Q: What does r2SCAN meta-GGA give for PbS [P63/mmc]?
A: The total spin moment per formula unit is 0.00 μB.

Task: estimate the r2SCAN meta-GGA result for TaMo4Si3 [I4/mcm].
Answer: net magnetic moment 0.00 μB/formula unit

Q: What does r2SCAN meta-GGA give for trigonal As3 Cd4 K3 La2 Se4 [#164]?
A: The magnetic moment per formula unit is 0.00 μB.

Q: What does DFT (PBE) give for orthorhombic B2 Co1 Fe1 [#31]?
A: The total magnetic moment is 1.12 μB per formula unit.

Q: What does r2SCAN meta-GGA give for tetragonal Ba2 H4 Ir1 [#139]?
A: The magnetic moment per formula unit is 0.00 μB.

Q: What does r2SCAN meta-GGA give for CaAl3C2N [P63/mmc]?
A: The magnetic moment is 0.00 μB per formula unit.

Task: estimate the r2SCAN+rVV10 result for monoclinic P4 Sb2 Zn3 [#4].
Answer: magnetic moment 0.00 μB per formula unit

Q: What does optB86b-vdW give for orthorhombic K2 Pd1 Te2 [#71]?
A: The magnetic moment is 0.00 μB/formula unit.

Task: estimate the TASK result for SnVMoS6 [P3m1] (remark: another spin order may be lower).
Answer: total spin moment per formula unit 1.07 μB

Task: estimate the r2SCAN+rVV10 result for Ti3Te [Pm-3n] (remark: the magnetic order is undecided).
Answer: net moment 1.37 μB/formula unit

Q: What does r2SCAN meta-GGA give for tetragonal Ir2 Ru1 W1 [#123]?
A: The total spin moment is 0.00 μB per formula unit.

Task: estimate the DFT (PBEsol) result for tetragonal Ba1 Bi2 Co2 O1 [#123] (remark: another spin order may be lower).
Answer: net moment 3.29 μB/formula unit

Task: estimate the DFT-LDA result for Cu3Au-type Ni3Mn.
Answer: net magnetisation 3.84 μB per formula unit

Q: What does r2SCAN meta-GGA give for tetragonal La4 O21 Pb4 Ti5 Tl2 [#83]?
A: The total magnetic moment is 0.00 μB/formula unit.

Task: estimate the r2SCAN+U+rVV10 result for trigonal Br8 Ge2 Tl1 V1 [#147].
Answer: magnetic moment 0.00 μB/formula unit

Task: estimate the r2SCAN meta-GGA result for cubic Cl6 Ir1 Mn1 [#225].
Answer: net moment 6.0 μB/formula unit

Task: estimate the DFT (PBE) result for CsPdSb [P4/nmm].
Answer: magnetic moment per formula unit 0.00 μB

Task: estimate the DFT-LDA result for cubic Ni1 Si1 V1 [#216] (remark: another spin order may be lower).
Answer: total magnetic moment 0.80 μB per formula unit

Task: estimate the r2SCAN meta-GGA result for orthorhombic Co2 Sc1 Ti1 [#65] (remark: doubtful: two programs disagree under PBEsol; another spin order may be lower).
Answer: magnetic moment 1.10 μB per formula unit

Q: What does r2SCAN+rVV10 give for Sb4As3Se [Pm]?
A: The total magnetic moment is 0.00 μB per formula unit.

Q: What does r2SCAN meta-GGA give for ZrTi3Nb2Mn12 [P-62m]?
A: The total spin moment per formula unit is 0.00 μB.

Task: estimate the rev-vdW-DF2 result for hexagonal Mo1 Se2 Te2 W1 [#187].
Answer: magnetic moment 0.00 μB per formula unit

Q: What does r2SCAN meta-GGA give for orthorhombic O4 Se1 Si1 Sm2 [#57] (remark: 4f moments left out)?
A: The total spin moment per formula unit is 0.00 μB.

Task: estimate the r2SCAN+rVV10 result for orthorhombic Ba1 Ge6 [#63].
Answer: total magnetic moment per formula unit 0.00 μB